First-principles data

Ti2Cu3Ag3 [Pmm2], -1.2% biaxial strain in the (001) plane | EAM (force field) | mean atomic volume 16 Å³ per atom
orthorhombic HfPd4Pt3 [#71] | r²SCAN | Hf 5d partial density of states at the Fermi level per eV per Hf atom 0.14 | Pd 4d partial density of states at the Fermi level per eV per Pd atom 0.73 | Pt 5d partial density of states at the Fermi level per eV per Pt atom 0.61
orthorhombic Mo3CoB3 [#63] | r²SCAN | bulk modulus 327 GPa
monoclinic Bi3O4F [#5] | r²SCAN | F 2p orbital occupancy per atom 5.7 | occupied F 2p band center relative to the valence band maximum -3.31 eV
rhombohedral LiAsF6 [#148], p-type transport | r2SCAN with spin–orbit coupling (remark: The holes are so heavy that they may hop rather than move in bands, which the calculation assumes) | maximum power factor divided by relaxation time at 300 K 9.1 ×10¹⁰ W/(m K² s) | maximum power factor divided by relaxation time at 600 K 7.3 ×10¹⁰ W/(m K² s) | maximum power factor divided by relaxation time at 900 K 6.4 ×10¹⁰ W/(m K² s)
tetragonal Sr2La4P3O2 [#139] | r2SCAN+rVV10 | interband imaginary permittivity ε″ at 3 eV 8.2 | interband imaginary permittivity ε″ at 5 eV 5.5
monoclinic Sr2InNbO6 [#14] | r²SCAN | Froehlich coupling parameter of the electron polaron 2.99 | electron polaron binding energy 217 meV | polaron effective mass m*p (electron) 2.3 m0 | effective longitudinal optical phonon frequency 69 meV
orthorhombic Fe5Ir [#65], iridium-193 Mössbauer spectra | r²SCAN | isomeric shift of iridium referred to Ir metal 0.77 mm/s
CaCu4Ag [F-43m] | r²SCAN | DOS at EF 0.45 per eV per atom
orthorhombic K3LuSb2 [#72] | r2SCAN+rVV10 | E_hull 1 meV per atom | atomisation energy per atom 2.93 eV per atom | ρ 3.66 g/cm^3 | SOC-corrected formation energy -0.774 eV per atom
rhombohedral Na4In3RhSe8 [#166] | HSE06 | ρ 5.243 g/cm^3 | average distance from each atom to its closest neighbor 2.726 Å | unit-cell parameter a 7.864 Å | unit-cell edge length c 20.78 Å | average distance from Rh to its 6 nearest neighbors 2.547 Å | average distance from In to its 6 nearest neighbors 2.752 Å
Al(111) on Y2SiO5(001) (X2 oxyorthosilicate structure) | r2SCAN+rVV10 with HSE06 band edges | Schottky barrier to the conduction band 2.45 eV
ZnO (0001)A/CeO2 (111) | r2SCAN+rVV10 | ideal work of separation (W_sep) 1.34 J m-2 | minimum interfacial distance 1.99 Å | interfacial dipole 0.464 eV
C8H6AgNO2 [P21/c] | r2SCAN+rVV10 shifted to the HSE06 gap | direct optical absorption onset E_onset at 1 μm⁻¹ 3.51 eV | calculated energy difference ΔE (absorption onset minus band gap) 0.12 eV | optical absorption coefficient for vertical transitions at a wavelength of 589 nm 0.00 per μm | ideal solar conversion efficiency of a 0.5 micron thick PV cell without phonon-assisted absorption 1.2 %
LiIrTeO6 [P-31c], 193Ir Mössbauer spectrum | r²SCAN | isomeric shift of iridium referred to Ir metal 0.00 mm/s
hexagonal CaPdP [#187] | r²SCAN | avg. Bader charge (Ca) 1.46 e | avg. Bader charge (Pd) -0.59 e | avg. Bader charge (P) -0.86 e
TaAs2 (20-1)/LaMg (110) | r2SCAN+rVV10 | ideal work of separation (W_sep) 2.66 J m-2 | minimum interfacial distance 2.60 Å | Φ(TaAs2) − Φ(LaMg) 2.09 eV
monoclinic Fe2TiO4 [#15] | r2SCAN+U | net spin moment 0.0 Bohr magnetons per atom [experiment: Fe2TiO4 (spinel, Fd-3m): saturation moment per atom = 0.0514 μB]
B1 LuS | r²SCAN | net spin moment 0.0 Bohr magnetons per atom
orthorhombic ZrTiCo [#62] | r²SCAN | mean interband contribution to Im ε between 800 and 2500 nm 36.4 | volume-normalized absorption cross-section of a small spherical particle in water, averaged over λ = 700–1350 nm 4.24 μm² per μm³ | volume-normalized absorption cross-section of a small spherical particle in water, averaged over λ = 400–700 nm 9.8 μm² per μm³
tetragonal W3NiRh4 [#139] | r²SCAN | bare intraband plasma frequency ħω_p 4.25 eV | smallest principal value of unscreened ħω_p 2.96 eV | lowest volume plasmon energy Ep 10.19 eV | solar absorptance at zero transmittance 35 % | visible light transmittance of a 10 nm film 10 % | hyperbolic window width 0.00 eV
CdGa2SnAs4 [I-42m] | PBEsol | bulk modulus 62 GPa
amorphous (Ta2O5)0.242(ZrO2)0.472(HfO2)0.286 | r2SCAN+rVV10 (remark: a learned potential made the glass) | minimum thermal conductivity κ_min at 300 K from the Cahill model 0.89 W/m-K | glass-limit thermal conductivity from Cahill's formula for T ≫ ΘD 0.98 W/m-K | P-wave velocity VP 4.75 km s⁻¹ | transverse sound velocity 2.45 km s⁻¹
rhombohedral Ca3Ni2Pt7 [#166] | r²SCAN | formation energy from the elements -0.8 eV per atom